Crystal  Space group  Theory  Cell volume V (Z = 2) [Å³]
LiCu3  I4/mmm  r²SCAN  92.48